formula  symmetry  functional  absorption of a small sphere in water (400 to 700 nm) [μm²/μm³]  absorption of a small sphere in water (700 to 1350 nm) [μm²/μm³]
Mg$_{5}$Pd$_{6}$Zr  #71  DFT-r2SCAN  23  4.2
C$_{2}$Eu  #139  DFT-r2SCAN  17  21
AuSb$_{5}$  #12  r2SCAN+rVV10  5.8  1.1
Ba$_{3}$Bi$_{4}$Zn$_{2}$  #12  r2SCAN+rVV10  12  5.6
Ce$_{2}$Ni$_{2}$Si$_{2}$Y  #166  DFT-r2SCAN  16  4.1
Ca$_{2}$Ni$_{3}$Si$_{2}$  #12  DFT-r2SCAN  22  6.7
TiTa2Rh9  P4/mmm  DFT-r2SCAN  6.4  3.4
Zr3PdPt2Zn3  P-62m  DFT-r2SCAN  15  5.8
ScAg2Zn2  Cm  DFT-r2SCAN  17  4.5
CaYZn  #107  DFT-r2SCAN  32  5.7
Au$_{6}$Ga$_{2}$Y  #12  DFT-r2SCAN  18  3.6
Sr3TlBi2  Immm  r2SCAN+rVV10  14  4.1